Calculated properties

We ran r²SCAN on CeRhAl [Pnma, #62] and found that its magnetic moment per formula unit is 0.70 μB.
When aluminium vanadate [C222$_{1}$, #20] is calculated with r2SCAN+U, the magnetic moment per formula unit is 0.00 μB.
When K3Ni2SbO6 [C2/m] is calculated with r2SCAN+U, the magnetic moment per formula unit is 0.00 μB.
We ran r²SCAN on CoGaAl2 [P-3m1] and found that its magnetic moment per formula unit is 0.37 μB.
When Sr3Au4Al4 [Immm] is calculated with r²SCAN, the magnetic moment per formula unit is 0.00 μB.
We ran r²SCAN on ScTaOs$_{2}$ [Fm$\bar{3}$m, #225] and found that its magnetic moment per formula unit is 0.00 μB.
We ran BEEF-vdW on orthorhombic gadolinium manganite and found that its magnetic moment per formula unit is 3.0 μB.
When NiAs-type CuSn [P63/mmc] is calculated with PBEsol, the magnetic moment per formula unit is 0.00 μB.
When Cr$_{2}$IrAu$_{5}$ [I4/mmm, #139] is calculated with LDA (remark: another spin order may be lower), the magnetic moment per formula unit is 7.95 μB.
When MnCu [P4/nmm, #129] is calculated with r2SCAN+rVV10, the magnetic moment per formula unit is 0.00 μB.
When CoAg$_{4}$Cu$_{3}$ [Pm, #6] is calculated with r²SCAN, the magnetic moment per formula unit is 0.00 μB.
We ran r²SCAN on TiCr3Ni12 [P4/mmm] and found that its magnetic moment per formula unit is 6.77 μB.
We ran HSE06 on Cu$_{2}$VO$_{5}$ [P$\bar{1}$, #2] and found that its magnetic moment per formula unit is 1.00 μB.
We ran rev-vdW-DF2 on K$_{2}$LiGaAs$_{2}$ [Ibam, #72] and found that its magnetic moment per formula unit is 0.00 μB.
We ran PBEsol on LiFeO2 [Cmcm] (remark: doubtful; another spin order may be lower) and found that its magnetic moment per formula unit is 4.65 μB.
We ran r2SCAN+rVV10 on KCdCl3 [R-3] and found that its magnetic moment per formula unit is 0.00 μB.
We ran r2SCAN+rVV10 on Mg$_{2}$ScTaO$_{6}$ [R3, #146] and found that its magnetic moment per formula unit is 0.00 μB.
When Ba$_{2}$FeMoSe$_{6}$ [I4/m, #87] is calculated with LDA (remark: doubtful; another spin order may be lower), the magnetic moment per formula unit is 1.76 μB.
When Co$_{2}$MnV$_{3}$(PO$_{4}$)$_{6}$ [P1, #1] is calculated with r2SCAN+U, the magnetic moment per formula unit is 14.00 μB.
We ran r²SCAN on Zn$_{2}$BeO$_{3}$ [Cmc2$_{1}$, #36] and found that its magnetic moment per formula unit is 0.00 μB.
When Co$_{2}$AlSi [Fm$\bar{3}$m, #225] is calculated with r²SCAN, the magnetic moment per formula unit is 1.23 μB.
When Ge$_{3}$Se$_{5}$F$_{2}$ [I$\bar{4}$, #82] is calculated with HSE06+D3, the magnetic moment per formula unit is 0.00 μB.
We ran r2SCAN+rVV10 on Ga2SeS [P-3m1] and found that its magnetic moment per formula unit is 0.00 μB.
We ran r²SCAN on YBiS3 [Pnma] and found that its magnetic moment per formula unit is 0.00 μB.
We ran PBE on IrGe [Pnma] and found that its magnetic moment per formula unit is 0.00 μB.
When KTlBr4 [I41/a] is calculated with PBE, the magnetic moment per formula unit is 0.00 μB.
When potassium octafluorotantalate [P6$_{3}$mc, #186] is calculated with r2SCAN+rVV10, the magnetic moment per formula unit is 0.00 μB.
We ran r2SCAN+rVV10 on RbAsS6 [Pc] and found that its magnetic moment per formula unit is 0.00 μB.
When CaY$_{5}$P$_{4}$ [P$\bar{3}$m1, #164] is calculated with r²SCAN (remark: the magnetic order is undecided), the magnetic moment per formula unit is 0.01 μB.
When Cu$_{4}$TiS$_{4}$ [I$\bar{4}$2m, #121] is calculated with HSE06, the magnetic moment per formula unit is 0.00 μB.
When TaTi$_{2}$O$_{6}$ [P312, #149] is calculated with HLE17 (remark: another spin order may be lower), the magnetic moment per formula unit is 1.00 μB.
When Sc7AlC6 [R3] is calculated with r2SCAN+rVV10, the magnetic moment per formula unit is 0.00 μB.